Simulation summary

Q: What does r²SCAN+U give for Mn₂O(PO₄) (C2/c)?
A: The formation energy relative to the convex hull is 5 meV atom⁻¹ and the density is 4.06 g/cm^3.

Q: What does HSE06 give for In₄GaAsSb₄ (Imm2) (at 6 GPa)?
A: The theoretical smallest direct gap is 0.711 eV.

Task: estimate the r²SCAN result for Ba₂Mn₃Bi₂O₂ (I4/mmm).
Answer: volume scaling exponent of the magnetic moment 0.23 and B 50.7 GPa

Task: estimate the r²SCAN result for BaSr₄Co₂N₄ (P4/ncc).
Answer: electric field gradient V_zz at Ba 25.6 ×10²¹ V/m², η_Q(Ba) 0.00, magnitude of e²qQ/h at the Ba site 146 MHz, highest Ba NQR frequency 73.2 MHz, electric field gradient V_zz at Sr -7.18 ×10²¹ V/m² and η_Q(Sr) 0.53

Q: What does r²SCAN give for Hf₄CoCu (P4/mmm)?
A: The DOS at the Fermi level (SOC included) is 0.64 per eV per atom and the cohesion energy calculated with SO coupling is 5.63 eV/atom.

Q: What does r²SCAN+rVV10 give for Sn2S3 (P21/m)?
A: The monolayer electron affinity is 4.61 eV, the layer thickness between outermost atomic planes is 3.80 Å, the interlayer distance in the bulk crystal is 6.08 Å and the shortest interlayer contact is 3.24 Å.

Task: estimate the r²SCAN result for the (100) YNiC₂ surface (Amm2) (NiC₂ termination above Y and, on the other side, Y termination above NiC₂).
Answer: avg. surface energy γ_s 1.89 J/m2 and average isotropic surface stress (positive = tensile) 0.6 N/m

Q: What does r²SCAN give for AgZnSb (Aem2)?
A: The nearest-neighbour bond length d(Zn–Sb) is 2.62 Å and the nearest-neighbour bond length d(Ag–Zn) is 2.65 Å.

Q: What does r²SCAN+rVV10 give for defect chalcopyrite ZnGa₂Te₄ (I4̄)?
A: The electron DOS mass m_de is 0.40 m_e, the N_c at room temperature is 6.3e+18 cm^-3, the energy difference between the first and second conduction bands is 0.06 eV, the m_h is 0.50 m_e, the hole density-of-states effective mass is 1.3 m_e and the effective density of states at the valence band edge at room temperature is 3.7e+19 cm^-3.

Task: estimate the r²SCAN result for Na₃Sr(BO₃)₂ (P3̄m1).
Answer: CIELAB lightness L* 18, a* 13, CIELAB b* (+ yellow, − blue) -7 and C* (CIELAB color) 15

Task: estimate the HSE06 + SOC result for free carriers (electrons) in AuIn₅S₈ (F4̄3m).
Answer: thermoelectric power (TEP) at room temperature with doping of 1e+18 per cubic centimetre -228 μV/K, thermoelectric power (TEP) at room temperature with doping of 1e+19 per cubic centimetre -79 μV/K and thermoelectric power (TEP) at room temperature with doping of 1e+20 per cubic centimetre -22 μV/K

Q: What does r²SCAN give for Hf4PdAg (P4/mmm)?
A: The density is 12.93 g/cm^3, the energy relative to competing phases is 2 meV atom⁻¹, the cohesive energy (E_coh) is 5.71 eV/atom and the density of states at the Fermi energy is 0.60 per eV per atom.